Computed values

ScPd3Ga2 (#194) | DFT-r2SCAN | minimum Pd–Ga interatomic distance 2.53 Å | minimum Sc–Pd interatomic distance 2.87 Å